| formula | space group | theory | unit cell volume (48 atoms) [Å³] | volume per atom [Å³] |
|---|---|---|---|---|
| silver tantalum oxide (AgTa3O8) | P2_1/c, monoclinic | r2SCAN meta-GGA | 598.6 | 12.47 |